DFT results

formula, symmetry, case, experimental value, method, result
2H-TaSe2, No. 194, -, TaSe2 (phase not stated): bulk modulus = 44 GPa, r2SCAN+rVV10, pressure coefficient of the band gap dE_g/dP -31.0 meV/GPa; computed ∂E_g/∂(ln V) 1.06 eV; computed V(∂E_g^dir/∂V) 0.46 eV; logarithmic volume derivative of the magnetic moment 0.89; bulk modulus under hydrostatic loading 34.2 GPa
monoclinic ordered Ba0.2Sr0.8O, No. 12, "neutral missing barium atom (v_Ba), Ba-rich regime", -, DFT (r2SCAN), unrelaxed formation energy E_f 8.83 eV
BaCu2F8, C2, -, -, hybrid DFT (HSE06), computed lowest direct bandgap 3.75 eV; computed band gap with SOC 3.74 eV
trigonal Bi2 Ge2 S5, No. 164, (0001)-plane biaxial strain: +2.4%, -, r2SCAN+rVV10, lattice parameter a 4.018 Å; lattice parameter c 15.29 Å; density ρ 5.619 g/cm3; average nearest-neighbor distance ⟨d_NN⟩ 2.738 Å; d_min(Ge–first shell) 2.745 Å; first-shell Ge bond distance (max.) 2.756 Å